Calculated properties

We ran vdW-DF2 on the point defect La_Ba in trigonal SrBa2S3 (P-3m1, #164) (1 in 18) (remark: doubtful: it includes the strain energy of another functional's geometry) and found that its substitutional energy is 0.42 eV. When the point defect O_N (next to 3 Mg, 2 Ta and 1 Ti) in rhombohedral TiTa3Mg4N8 (R-3m, #166) (1 in 16) is calculated with HSE06 (remark: doubtful: the cell isn't fully relaxed), the substitutional energy is -1.90 eV. When O substituting for P in LaNiP (P63/mmc) (1 in 12) is calculated with LDA (remark: doubtful: it includes the strain energy of another functional's geometry), the substitutional energy is -0.05 eV. When the point defect Mo_Rh in tetragonal RhNb (P4/mmm, #123) (1 in 16) is calculated with HSE06 (remark: doubtful), the substitutional energy is 1.76 eV.